DFT results

At the r2SCAN level, YRh3B2 (P6/mmm, no. 191) shows a cell volume V of 78.48 Å³, a number of formula units Z of 1 and a volume per atom of 13.08 Å³.